Task: estimate the r2SCAN with HSE06 band edges result for O vacancy in La2Ag2O2TeSe in P4mm (remark: further charges may be stable).
Answer: ZPL (e⁻ capture at q = +2) 1.19 eV, Franck–Condon relaxation energy on electron trapping by the +2 charge state 0.52 eV, average vibrational quantum for electron capture by a centre of charge +2 28 meV, lower bound on the Huang–Rhys factor S for electron capture in charge state +2 18.4, configuration-coordinate crossing-point barrier for electron capture by the +2 charge state 0.22 eV and luminescence peak if a centre of charge +2 captures an electron radiatively 0.68 eV

Task: estimate the r²SCAN result for LaCu4Al2 in I4/mmm.
Answer: average formation energy E_f for a vacancy set 0.89 eV

Task: estimate the r²SCAN result for WLi6As4 in P63mc.
Answer: energy above hull (E_hull) 0.0 meV atom⁻¹, cohesive energy per atom 3.27 eV atom⁻¹, crystallographic density Dx 4.13 g cm⁻³ and energy of formation including the spin-orbit interaction -0.636 eV atom⁻¹

Task: estimate the r2SCAN+U result for Gd2CrSbO7 in Imma.
Answer: ΔHf -2.91 eV atom⁻¹

Q: What does r²SCAN give for Tl2GeF6 (thallium hexafluorogermanate) in R-3m?
A: The bulk modulus is 27 GPa.

Task: estimate the PBEsol result for AuTi2 in I4/mcm.
Answer: frequency of the lowest Γ-point optical mode (negative values denote imaginary frequencies) 69.15 cm⁻¹

Q: What does vdW-DF2 give for SnCu7 in Fm-3m?
A: The ΔHf is 0.14 eV atom⁻¹.

Task: estimate the r2SCAN+rVV10 with HSE06 band edges result for P63/mmc MoTe2(0001) on P63/mmc WS2(0001).
Answer: ΔEv (film relative to the substrate) 0.16 eV and ΔEc (film relative to the substrate) -0.13 eV

Q: What does r²SCAN give for RbLa(CO3)2 in C2/c?
A: The calculated min. direct gap is 4.88 eV.

Task: estimate the PBEsol result for ZrBiCuS4 in Imma.
Answer: frequency of the lowest Γ-point optical mode (negative values denote imaginary frequencies) 38.86 cm⁻¹

Task: estimate the r2SCAN+rVV10 result for CePtBi in F-43m.
Answer: vib. free energy (50 K) 17 meV atom⁻¹, vib. free energy (100 K) 9 meV atom⁻¹, vib. free energy (200 K) -21 meV atom⁻¹, vib. free energy (298 K) -63 meV atom⁻¹, vib. free energy (600 K) -237 meV atom⁻¹ and vib. free energy (1000 K) -527 meV atom⁻¹

Q: What does HSE06+SOC give for n-type carriers in CaIn2O4 (calcium indium oxide) in Fd-3m?
A: The S (600 K, doping 1e+18 cm⁻³) is -437 μV/K, the S (600 K, doping 1e+19 cm⁻³) is -244 μV/K and the S (600 K, doping 1e+20 cm⁻³) is -87 μV/K.

Q: What does rev-vdW-DF2 give for Ca4Sb2S in I4/mmm?
A: The calculated lowest direct bandgap is 1.049 eV.

Q: What does BEEF-vdW give for AlPtSr2 in R3m (-2% [11-20] uniaxial strain)?
A: The calculated electronic band gap is 0.00 eV.

Q: What does r²SCAN give for T′-lanthanum copper oxide(103)?
A: The specific surface energy is 0.90 J/m2.

Q: What does RPA@r2SCAN give for AlW in Fd-3m (remark: doubtful: it includes the strain energy of another functional's geometry)?
A: The ΔHf is -0.02 eV atom⁻¹.

Q: What does r²SCAN give for ordered Mg0.5Zn0.5Zr2 in P4/mmm?
A: The EFG Vzz (Mg) is -0.94 ×10²¹ V/m², the EFG asymmetry parameter η at the Mg site is 0.00, the absolute value of eQV_zz/h at the magnesium nucleus is 4.52 MHz, the frequency of the uppermost Mg NQR line is 1.36 MHz, the EFG Vzz (Zn) is -0.99 ×10²¹ V/m² and the EFG asymmetry parameter η at the Zn site is 0.00.

Q: What does HSE06 give for a Sc-on-Hf substitution adjacent to a Mg-on-Hf substitution in ferroelectric orthorhombic hafnium(IV) oxide (remark: the host may rearrange around Mg_Hf–Sc_Hf(+1))?
A: The total spin moment for q = +1 is 2 μ_B.

Task: estimate the r²SCAN result for Rh3Dy2Ge5 in Ibam.
Answer: Im ε_inter at ħω = 3 eV 14 and Im ε_inter at ħω = 5 eV 9.8

Q: What does PBEsol give for BiIn3Te4 in I4/mmm?
A: The cell volume per atom is 30.5 Å³/atom.

Task: estimate the r2SCAN+U+rVV10 result for Fe2(C2O4)(HPO4)2·4H2O in P21/c.
Answer: energy above hull (E_hull) 23 meV atom⁻¹ and crystallographic density Dx 2.57 g cm⁻³

Task: estimate the r²SCAN result for crystalline MoC/amorphous Al2O3, interfacial oxygen 2 nm⁻² (remark: a learned potential made the glass; this method failed its lab check).
Answer: effective metal work function 4.241 eV

Task: estimate the r²SCAN result for Ni2Ta3Hf in Fmm2.
Answer: real part of the dielectric function at 633 nm -5.1 and ε2 at 633 nm 26

Q: What does Eliashberg theory (on r2SCAN's linear response, with PBEsol's spin-orbit correction) give for BiPd2Ba in Pmmn?
A: The r2SCAN electronic specific heat coefficient γ, including any spin-orbit correction is 7.31 mJ/(mol K²), the anisotropic Migdal–Eliashberg critical temperature Tc (r²SCAN, SOC-corrected where applicable) is 1.1 K, the λ is 0.60, the superconducting transition temperature from isotropic Eliashberg theory is 1.0 K, the clean-limit London penetration depth (r2SCAN, with any spin-orbit correction) is 82 nm and the intrinsic coherence length ξ0 (r²SCAN, SOC-corrected where applicable) is 364 nm.

Task: estimate the HSE06 result for Ac2O3 (actinium sesquioxide) in P-3m1.
Answer: ε∞ 3.99, n 2.00, birefringence 0.008, normal-incidence reflectivity from ε∞ 0.111 and electronic dipole polarizability 10.9 Å³ per formula unit

Q: What does r²SCAN give for ordered Hf0.5Zr1.5S3 in C2/m?
A: The hafnium 5d occupation number per atom is 2.9, the zirconium 4d occupation number per atom is 2.9, the sulfur 3p occupation number per atom is 4.6 and the sulfur 3p band centre (filled states only, Fermi level at zero) is -4.56 eV.

Q: What does r²SCAN give for InNb2Ti4 in C2/m?
A: The crystallographic density Dx is 6.41 g cm⁻³.

Task: estimate the AM05 result for Ta3Ti3In2 in I4mm.
Answer: N(E) within ~0.2 eV of EF 0.811 states/eV per atom

Q: What does HSE06 give for Ca3SeC3 in P-6m2 (-1.5% [0001] uniaxial strain)?
A: The frequency of the lowest Γ-point optical mode (negative values denote imaginary frequencies) is 88.94 cm⁻¹.

Task: estimate the r2SCAN+rVV10 result for AgIn5Se8(001) with a WN(10-10) overlayer (remark: this method failed a lab check: work of separation).
Answer: interface separation energy 0.465 J/m2

Task: estimate the r²SCAN result for Ba8Zn2Ga in C2/m.
Answer: bulk modulus 11 GPa

Q: What does SCC-DFTB (tight binding) give for Ag (metallic silver) in Fm-3m (+1% [110] uniaxial strain)?
A: The N(E) within ~0.2 eV of EF is 0.338 states/eV per atom, the average electron speed at the Fermi level is 11.67 10⁵ m/s, the energy difference ΔE with respect to the unstrained lattice is 0.267 meV atom⁻¹ and the longitudinal stress in uniaxial tension (+) or compression (−) is 0.477 GPa.